First-principles data

formula; space group; theory; result
wurtzite BP; -; GGA-PBEsol; "unit cell volume 46.32 Å³; number of formula units Z 2; volume per atom 11.58 Å³"
CaPtAl; Pnma, No. 62; r²SCAN; unit cell volume (12 atoms) 238.8 Å³